DFT results

We ran r²SCAN on Y5GeS4 [I4/m] and found that its colour parameter L* is 55, its CIELAB a* (+ red, − green) is -6, its CIE b* is -5 and its C*_ab is 8.